Calculated properties

Hf2Ga on 3C-SiC(110)
functional: r2SCAN with HSE06 band edges
remark: this method failed its lab check
Schottky barrier to the conduction band: 0.65 eV
Schottky barrier to the valence band: 1.57 eV

B8 aluminum phosphide
functional: DFT-r2SCAN
reflectance at a wavelength of 450 nm: 49 %
reflectance at a wavelength of 550 nm: 46 %
reflectance at a wavelength of 633 nm: 43 %
reflectance at a wavelength of 650 nm: 42 %

Pb3MoO6 (P-1)
functional: DFT-r2SCAN
density: 7.41 g/cm³
E_compound − E_competing phases: 12 meV/atom
cohesive energy (E_coh): 4.79 eV atom⁻¹

Au₂MgCa (P4/mmm, tetragonal), +1.2% shear strain between [100] and [001]
functional: HISS
lowest Γ-point phonon frequency excluding acoustic modes (imaginary reported as negative): 59.08 cm^-1